First-principles data

1. Li₄TlF₇ (F-43m, cubic): r²SCAN+SOC E_g (r2SCAN+SOC) 4.47 eV
2. PrCo₂As₂ (I4/mmm, tetragonal): r2SCAN Re(ε) at 633 nm 2.0, optical dielectric constant (imaginary part, 633 nm) 14
3. K₂MnZr₃S₈ (R3m, rhombohedral): r²SCAN+rVV10 mean local plus induced spin moment per Mn atom 5 Bohr magnetons
4. CsGa2Bi2 (I4/mmm): r²SCAN+rVV10 Re(ε) at 633 nm 6.1, optical dielectric constant (imaginary part, 633 nm) 14